Simulation summary

Ag2BeSnSe4 (I-42m), Sn vacancy, in the growth that favours it most; r²SCAN+rVV10 with HSE06 band edges (remark: further charges may be stable); defect formation energy at the valence band maximum (q = -1): 2.14 eV; defect formation energy at the valence band maximum (q = -2): 3.07 eV; defect formation energy at the valence band maximum (q = -3): 4.47 eV
tetragonal Se2Si (I4/mcm, tetragonal), As substituting for Si (As_Si), under the most favorable growth conditions for the defect; r²SCAN+rVV10 with HSE06 band edges; defect formation energy at the valence band maximum (q = +1): 0.54 eV; defect formation energy at the valence band maximum (q = 0): 1.06 eV; defect formation energy at the valence band maximum (q = -1): 2.44 eV
baddeleyite (O2Zr), Ta substituting for Zr (Ta_Zr), under the most favorable growth conditions for the defect; r²SCAN with HSE06 band edges (remark: further charges may be stable); defect formation energy at the valence band maximum (q = +1): -3.78 eV; defect formation energy at the valence band maximum (q = -1): 5.82 eV
orthorhombic BaN2O2Si2 (Pbcn, orthorhombic), vacancy on the Ba sublattice (V_Ba), under the most favorable growth conditions for the defect; r²SCAN with HSE06 band edges (remark: further charges may be stable); defect formation energy at the valence band maximum (q = -1): 5.78 eV; defect formation energy at the valence band maximum (q = -2): 6.73 eV
tetragonal ordered SrSe0.75S0.25 (P4/mmm, tetragonal), S on the Se site (S_Se), 2g site at (0, 0, 0.25), under growth conditions most favorable to the defect; r²SCAN+rVV10 with HSE06 band edges; defect formation energy at the valence band maximum (q = 0): 0.04 eV
MgHgZn2Se4 (I-42m), Al on Mg's site, in the growth that favours it most; r²SCAN+rVV10 with HSE06 band edges; defect formation energy at the valence band maximum (q = +1): -1.12 eV; defect formation energy at the valence band maximum (q = 0): 0.84 eV; defect formation energy at the valence band maximum (q = -1): 3.58 eV
monoclinic AlO4V (C2/m, monoclinic), Ni substituting for vanadium (Ni_V), under the most favorable growth conditions for the defect; r²SCAN with HSE06 band edges (remark: further charges may be stable); defect formation energy at the valence band maximum (q = +2): 1.54 eV; defect formation energy at the valence band maximum (q = +1): 2.69 eV; defect formation energy at the valence band maximum (q = 0): 4.09 eV; defect formation energy at the valence band maximum (q = -1): 6.04 eV; defect formation energy at the valence band maximum (q = -2): 8.25 eV
triclinic In4O12Sn3 (P1, triclinic), In on the Sn site (In_Sn), 1a (0.26, 0.08, 0.54), allowed μi giving the lowest defect ΔHf; r²SCAN with HSE06 band edges; defect formation energy at the valence band maximum (q = +1): 1.10 eV; defect formation energy at the valence band maximum (q = 0): 1.62 eV; defect formation energy at the valence band maximum (q = -1): 2.55 eV
ordered inverse spinel O4TiZn2, O interstitial (O_i), under the most favorable growth conditions for the defect; r²SCAN with HSE06 band edges; defect formation energy at the valence band maximum (q = 0): 2.86 eV; defect formation energy at the valence band maximum (q = -1): 5.52 eV; defect formation energy at the valence band maximum (q = -2): 8.48 eV
chalcopyrite-type GeP2Zn, P on the Zn site (P_Zn), under the most favorable growth conditions for the defect; r²SCAN with HSE06 band edges; defect formation energy at the valence band maximum (q = +3): 0.62 eV; defect formation energy at the valence band maximum (q = +2): 0.74 eV; defect formation energy at the valence band maximum (q = +1): 1.22 eV; defect formation energy at the valence band maximum (q = 0): 2.33 eV; defect formation energy at the valence band maximum (q = -1): 3.65 eV; defect formation energy at the valence band maximum (q = -2): 5.68 eV
tetragonal Ag2HgI4 (P-42m, tetragonal), vacancy on the Hg sublattice (V_Hg), at the chemical potentials of the host's decomposition phases; r²SCAN+rVV10 with HSE06 band edges (remark: further charges may be stable); defect formation energy at the valence band maximum (q = 0): 1.99 eV; defect formation energy at the valence band maximum (q = -1): 2.27 eV; defect formation energy at the valence band maximum (q = -2): 3.58 eV
ZnSnSbAs (Cc), Al on Sn's site, in the growth that favours it most; r²SCAN+rVV10 with HSE06 band edges; defect formation energy at the valence band maximum (q = 0): 0.42 eV; defect formation energy at the valence band maximum (q = -1): 0.44 eV
thortveitite-type O7Sc2Si2, Sc on the Si site (Sc_Si), under the most favorable growth conditions for the defect; r²SCAN with HSE06 band edges; defect formation energy at the valence band maximum (q = +1): 3.40 eV; defect formation energy at the valence band maximum (q = 0): 3.58 eV; defect formation energy at the valence band maximum (q = -1): 4.85 eV
t-HfO2, vacancy on the Hf sublattice (V_Hf), under the most favorable growth conditions for the defect; r²SCAN with HSE06 band edges; defect formation energy at the valence band maximum (q = +2): 3.71 eV; defect formation energy at the valence band maximum (q = +1): 4.61 eV; defect formation energy at the valence band maximum (q = -1): 7.53 eV; defect formation energy at the valence band maximum (q = -4): 12.85 eV
K4B10O15(OH)4 (C2/c), N on O's site, site 8f at 0.17 0.49 0.03, in the growth that favours it most; r²SCAN with HSE06 band edges; defect formation energy at the valence band maximum (q = +1): 3.89 eV; defect formation energy at the valence band maximum (q = 0): 3.86 eV; defect formation energy at the valence band maximum (q = -1): 6.80 eV
2H-CuInO2 (P6_3/mmc, hexagonal), In on the Cu site (In_Cu), under the most favorable growth conditions for the defect; r²SCAN with HSE06 band edges (remark: further charges may be stable); defect formation energy at the valence band maximum (q = +2): 0.71 eV; defect formation energy at the valence band maximum (q = +1): 1.27 eV; defect formation energy at the valence band maximum (q = 0): 2.46 eV
tetragonal ordered Cd0.5Zn0.5S (P-4m2, tetragonal), S interstitial (S_i), under the most favorable growth conditions for the defect; r²SCAN with HSE06 band edges; defect formation energy at the valence band maximum (q = +2): 1.29 eV; defect formation energy at the valence band maximum (q = +1): 0.99 eV; defect formation energy at the valence band maximum (q = 0): 1.50 eV; defect formation energy at the valence band maximum (q = -1): 4.31 eV; defect formation energy at the valence band maximum (q = -2): 7.11 eV
tetragonal Br4CuLi2Na (I-42m, tetragonal), vacancy on the Li sublattice (V_Li), at the chemical potentials of the host's decomposition phases; r²SCAN+rVV10 with HSE06 band edges (remark: further charges may be stable); defect formation energy at the valence band maximum (q = 0): 0.28 eV; defect formation energy at the valence band maximum (q = -1): 1.58 eV
ZnAlSbTe (R3m), Fe on Zn's site, in the growth that favours it most; r²SCAN+rVV10 with HSE06 band edges; defect formation energy at the valence band maximum (q = +1): 0.93 eV; defect formation energy at the valence band maximum (q = 0): 1.02 eV; defect formation energy at the valence band maximum (q = -1): 2.18 eV; defect formation energy at the valence band maximum (q = -2): 4.77 eV
rhombohedral ordered Mg0.5Cd0.5Se (R3m, rhombohedral), Cd interstitial (Cd_i), under the most favorable growth conditions for the defect; r²SCAN+rVV10 with HSE06 band edges (remark: further charges may be stable); defect formation energy at the valence band maximum (q = 0): 2.99 eV
2H-Se2W, Zn interstitial (Zn_i), under the most favorable growth conditions for the defect; r²SCAN+rVV10 with HSE06 band edges (remark: further charges may be stable); defect formation energy at the valence band maximum (q = +2): 1.64 eV; defect formation energy at the valence band maximum (q = +1): 2.09 eV; defect formation energy at the valence band maximum (q = 0): 2.88 eV
tetragonal AgAlMg2Se4 (I-42m, tetragonal), Li substituting for Mg (Li_Mg), under the most favorable growth conditions for the defect; r²SCAN+rVV10 with HSE06 band edges (remark: further charges may be stable); defect formation energy at the valence band maximum (q = 0): 0.99 eV; defect formation energy at the valence band maximum (q = -1): 1.66 eV
LaNb7O12 (P21/c), O vacancy, site 2a at 0 0 0, in the growth that favours it most; r²SCAN with HSE06 band edges (remark: further charges may be stable); defect formation energy at the valence band maximum (q = +2): 0.30 eV
cubic MgS (F-43m, cubic), S interstitial (S_i), under the most favorable growth conditions for the defect; r²SCAN with HSE06 band edges; defect formation energy at the valence band maximum (q = +3): 0.13 eV; defect formation energy at the valence band maximum (q = +2): -0.17 eV; defect formation energy at the valence band maximum (q = +1): 0.69 eV; defect formation energy at the valence band maximum (q = 0): 1.56 eV; defect formation energy at the valence band maximum (q = -1): 5.84 eV; defect formation energy at the valence band maximum (q = -2): 9.30 eV